YZr2Ga (space group Cmcm) by r2SCAN+rVV10 => volume of the conventional unit cell (Z = 4) 374.6 Å³, volume per atom 23.41 Å³
TiRu4Al3 (space group P4/mmm) by SCAN => volume of the conventional unit cell 107.1 Å³, number of formula units Z 1
Ag2BaS2SeSnTe (space group P1) by r²SCAN => volume of the conventional unit cell 227.9 Å³, number of formula units Z 1, volume per atom 28.48 Å³
cubic perovskite BPd3Y by r²SCAN => volume of the conventional unit cell (Z = 1) 79.00 Å³
AgSc2Se4 (space group Fd-3m) by r2SCAN+rVV10 => volume of the conventional unit cell 1377 Å³, number of atoms in the cell 56
TiWRe2 (space group Fm-3m) by r2SCAN+rVV10 => volume of the conventional unit cell (Z = 4) 240.3 Å³
Ga2ZnZr (space group P42/mmc) by r²SCAN => volume of the conventional unit cell (8 atoms) 131.9 Å³, volume per atom 16.49 Å³
O2SnZn (space group P4mm) by r2SCAN+D3(BJ) => volume of the conventional unit cell 66.93 Å³, number of formula units Z 1, volume per atom 16.73 Å³